TlBiTe$_2$ (thallium bismuth ditelluride) (R$\bar{3}$m), Te$_\text{Bi}$ center, at the chemical potential limit most favorable to the defect by r2SCAN+rVV10 with HSE06 band edges (remark: further charges may be stable) => formation energy with Fermi level in mid gap 0.39 eV
B6As (R-3m), Si on As's site, in the growth that favours it most by r2SCAN with HSE06 band edges => formation energy with Fermi level in mid gap -0.41 eV
Sr$_4$BiI$_5$ (C2/m), V$_\text{I}$ center, 4i site at (0.33, 0, 0.65), under the growth conditions most favorable for the defect by r2SCAN+rVV10 with HSE06 band edges => formation energy with Fermi level in mid gap 0.66 eV
HgCd3Te4 (P-43m), Li on Cd's site, in the growth that favours it most by r2SCAN+rVV10 with HSE06 band edges => formation energy with Fermi level in mid gap 0.28 eV
BeSiAsP (I2$_1$2$_1$2$_1$), O$_\text{P}$ center, at the chemical potential limit most favorable to the defect by r2SCAN with HSE06 band edges => formation energy with Fermi level in mid gap 3.07 eV
Lu$_2$Sn$_2$O$_7$ (lutetium stannate) (Fd$\bar{3}$m), V$_\text{O}$ center, 48f position, fractional coordinates 0.41, 0.12, 0.12, synthesis conditions most favouring the defect by r2SCAN with HSE06 band edges (remark: further charges may be stable) => formation energy with Fermi level in mid gap 0.52 eV
NaCuZrS$_3$ (Cmcm), Cu$_\text{Zr}$ center, at the chemical potential limit most favorable to the defect by r2SCAN with HSE06 band edges => formation energy with Fermi level in mid gap 1.26 eV
CuInHfS$_4$ (Imma), In$_\text{Cu}$ center, at the chemical potential limit most favorable to the defect by r2SCAN with HSE06 band edges (remark: further charges may be stable) => formation energy with Fermi level in mid gap -0.43 eV
AgZn3InS5 (P1), N on S's site, site 1a at 0.86 0.13 0.4, in the growth that favours it most by r2SCAN with HSE06 band edges => formation energy with Fermi level in mid gap 3.07 eV
Ca$_5$Ge$_3$O$_{11}$ (P$\bar{1}$), Ge$_\text{i}$ center, at the chemical potential limit most favorable to the defect by r2SCAN with HSE06 band edges (remark: further charges may be stable) => formation energy with Fermi level in mid gap 2.63 eV
alpha-trisilicon tetranitride (P31c), C$_\text{i}$ center, at the chemical potential limit most favorable to the defect by r2SCAN with HSE06 band edges => formation energy with Fermi level in mid gap 6.49 eV
half-Heusler HfCoSb (F-43m), Sn on Sb's site, in the growth that favours it most by r2SCAN with HSE06 band edges => formation energy with Fermi level in mid gap -0.29 eV